{"compound": "Sc2Te2Se", "space_group": "R-3m, no. 166", "method": "DFT-r2SCAN", "cell volume V (hexagonal axes) [Å³]": 427.3, "number of formula units Z": 3}
{"compound": "Rb3Y2PaTe6", "space_group": "C2/m, no. 12", "method": "r2SCAN+rVV10", "unit-cell volume [Å³]": 892.1, "number of atoms in the cell": 24}
{"compound": "SrZn2AlGe", "space_group": "C2, no. 5", "method": "SevenNet-l3i5 (machine-learned potential)", "conventional cell volume (Z = 2) [Å³]": 207.2}
{"compound": "bcc argon", "space_group": "Im-3m, no. 229", "method": "rVV10", "unit cell volume [Å³]": 69.87, "number of atoms in the cell": 2}